First-principles data

BaSrAgZn (space group F-43m, No. 216) by r²SCAN → electrons per atom (filled shells, Ba 5p) 6.0, band centre from the Fermi level (filled shells, Ba 5p) -13.96 eV, electrons per atom (filled shells, Ag 4d) 9.9, band centre from the Fermi level (filled shells, Ag 4d) -4.74 eV, electrons per atom (filled shells, Zn 3d) 10, band centre from the Fermi level (filled shells, Zn 3d) -7.31 eV
W2Mo3 (space group R-3m, No. 166) by GGA-PBEsol → lowest optical phonon at the zone centre (negative if imaginary) 161.0 cm⁻¹
IrB (space group P63/mmc), O substituting for B, 1 in 16 by r²SCAN → lattice constant a 3.509 Å, lattice constant c 4.019 Å, mean distance from the doped site to its 2 nearest neighbours 1.694 Å, change in volume per atom 2.321 %
V3S5 (space group P-1) by r²SCAN → density 3.67 g/cm³
SiNH (space group Pmn2_1, No. 31) by r²SCAN → calculated least direct gap 5.44 eV
Sr4GaAl3 (space group Pmm2, No. 25) by r²SCAN → bulk modulus 31 GPa
Y6NiBr10 (space group P-1, No. 2) by r2SCAN + SOC (remark: The undoped crystal's own electrons and holes change the coefficient by 10 μV/K or more up to 10¹⁹ per cm³ at 600 K and up to 10²⁰ at 900 K, and the second set's often at heavier doping and lower temperature too. Those values, of which some even have their sign reversed, hang on the gap, and on giving electrons and holes the same relaxation time. r2SCAN usually makes a gap too narrow. HSE06 gives these bands a gap of 0.86 eV) → undoped Seebeck coefficient with scattering by density of states (300 K) -697 μV/K, undoped Seebeck coefficient with scattering by density of states (600 K) -380 μV/K, undoped Seebeck coefficient with scattering by density of states (900 K) -289 μV/K
La3Pd2In9 (space group Immm, No. 71) by r²SCAN → formation energy -0.6 eV per atom
SrPdZn3 (space group Cmcm, No. 63) by r²SCAN → mean Bader charge (Sr) 1.40 e, mean Bader charge (Pd) -1.02 e, mean Bader charge (Zn) -0.13 e
InGaAl2N4 (space group I-4), +1.5% biaxial strain in the (001) plane by DD-r2SCANH → calculated band gap 3.7 eV
C20H15OPS2 (space group P-1, No. 2) by r2SCAN+rVV10 shifted to the HSE06 gap → refractive index at 589 nm (at 32° from b) 1.80, refractive index at 589 nm (at 18° from a) 2.04, refractive index at 589 nm (at 33° from c) 2.18
SrAg2V4O12 (space group P4/nbm, No. 125) by r²SCAN → strongest infrared line 763 cm-1, strongest infrared line's intensity 8667 km/mol, total infrared intensity 15552 km/mol, highest polar longitudinal frequency 965 cm-1
TaNi4Zn3 (space group P4/mmm) by r²SCAN → resistivity times mean free path along worst axis 10.5 ×10⁻¹⁶ Ω m²
SrTe2 (space group I4/mcm), holes by r2SCAN + SOC (remark: The undoped crystal's own electrons and holes change the coefficient by 10 μV/K or more up to 10¹⁸ per cm³ at 600 K and up to 10¹⁹ at 900 K, and the second set's often at heavier doping and lower temperature too. Those values, of which some even have their sign reversed, hang on the gap, and on giving electrons and holes the same relaxation time. r2SCAN usually makes a gap too narrow. HSE06 gives these bands a gap of 0.84 eV) → Seebeck coefficient at 600 K (doping 1e+18 per cm³) 239 μV/K, Seebeck coefficient at 600 K (doping 1e+19 per cm³) 290 μV/K, Seebeck coefficient at 600 K (doping 1e+20 per cm³) 125 μV/K
Ni2PtUO8 (space group Cmmm, No. 65) by r2SCAN+U → sizes of spin moments (with spin-orbit coupling, Ni) 1.59 μB, net spin moment (with spin-orbit coupling) 4.03 μB per formula unit
ScPd(110) surface (space group Cmcm, No. 63), slab thickness = 9.4 Å by GGA-PBEsol → work function 2.8 eV
NbWMoMn (space group F-43m, No. 216) by r²SCAN → interband ε2 (0.5 eV) 100, interband ε2 (0.75 eV) 43, interband ε2 (1 eV) 36, interband ε2 (1.25 eV) 70, interband ε2 (1.5 eV) 64, interband ε2 (2 eV) 35
Ra3In4O9 (space group R-3m) by r²SCAN → electrons per atom (filled shells, In 5s) 0.6, band centre from the valence band top (filled shells, In 5s) -4.71 eV, electrons per atom (filled shells, In 5p) 0.8, band centre from the valence band top (filled shells, In 5p) -2.83 eV, electrons per atom (filled shells, O 2p) 5.1, band centre from the valence band top (filled shells, O 2p) -1.50 eV
HgInUBr6 (space group P-31c, No. 163) by r2SCAN+U → formation energy -1.1 eV per atom
manganese thiophosphate (MnPS3) (space group C2/m, No. 12), temperature: 300 K by r2SCAN+rVV10 → frequency below which heat is carried (50%) 48 cm-1, frequency below which heat is carried (90%) 104 cm-1
Fe2RhPt8 (space group C2/m, No. 12) by r²SCAN → mean Bader charge (Fe) 0.98 e, mean Bader charge (Rh) 0.25 e, mean Bader charge (Pt) -0.27 e
Hf0.4La0.25Ta0.23Sr0.12Ox glass by r2SCAN+rVV10 (remark: a learned potential made the glass) → mean Born charge (Hf) 4.86 e, mean Born charge (La) 4.26 e, mean Born charge (O) -2.43 e, mean Born charge (Sr) 2.62 e, mean Born charge (Ta) 5.34 e
Rb2TcI5Br (space group I4mm, No. 107) by r2SCAN+rVV10 → sizes of spin moments (with spin-orbit coupling, Tc) 2.21 μB
YScN2 (space group P4/nmm), 2 + 2 superlattice by PET-OMat-S (machine-learned potential) → shear modulus (Hill average) 127.7 GPa, Young's modulus (Hill average) 305.3 GPa, Poisson's ratio (Hill average) 0.195, longitudinal speed of sound in a polycrystal 8.150 km/s, transverse speed of sound in a polycrystal 5.015 km/s, elastic Debye temperature 696.5 K
SrLaGa3O7 (space group Cmm2, No. 35), antisite lanthanum on the strontium sublattice, in the growth limit that most favours this defect by r2SCAN with HSE06 band edges → formation energy with Fermi level in mid gap -1.22 eV
Mg2ScSn (space group P4/mmm) by SOGGA (remark: without LO-TO splitting) → highest zone-center phonon frequency 276 cm⁻¹
Ba3SrMo4O16 (space group P1), (01-1) surface, ending in 2 Ba over 2 O, from the bulk band edges by r²SCAN → surface electron affinity 1.3 eV
Sn2AsSe4 (space group Cc, No. 9) by r2SCAN+rVV10 → nearest neighbours (As–Se) 2.44 Å, nearest neighbours (Sn–Se) 2.73 Å
LaPTe (space group P2_1/m, No. 11) by r2SCAN+rVV10 → absorption of a small sphere in water (400 to 700 nm) 8.0 μm²/μm³, absorption of a small sphere in water (700 to 1350 nm) 5.2 μm²/μm³
lithium metasilicate-type Li2SiO3(100)/Pd(001) interface by r2SCAN+rVV10 (remark: this method failed a lab check: a work of adhesion's change between two substrates) → work of separation 0.75 J/m², work of adhesion (at most twice the metal's surface energy) 0.75 J/m², contact angle 130 degrees
ML InSe contacted by Nb2CS2 by r2SCAN+rVV10 with HSE06 band edges (remark: this method failed a lab check: a barrier's change between two contacts, against spectra) → electron barrier 1.57 eV, hole barrier 0.842 eV
Ta3RuN (space group Cmcm, No. 63) by r²SCAN → formation energy -0.7 eV per atom